Computed values

1. trigonal NaTbSnCl6 in P-31c, no. 163: r²SCAN+rVV10 (remark: 4f levels left out) energy above hull (E_hull) 40 meV atom⁻¹, ρ 3.43 g/cc, DFT+SOC formation energy -2.050 eV atom⁻¹
2. monoclinic Cs2SrP2O7 in C2/c, no. 15: r²SCAN (remark: without LO-TO splitting) highest-frequency Γ mode without LO–TO splitting 1120 cm^-1
3. Zr0.75Ce0.25O2 in P21/c, random alloy: r²SCAN ΔH_mix 53.1 meV atom⁻¹, interaction parameter Ω 0.850 eV per shared site, ρ 6.02 g/cc, unit-cell volume increase over the Vegard value 2.0 %
4. GaSb, manganese hopping between interstitial positions, zinc-blende, doubly positive, unpaired electrons: 5: RPA+ on HSE06's orbitals energy barrier for migration in three dimensions 0.48 eV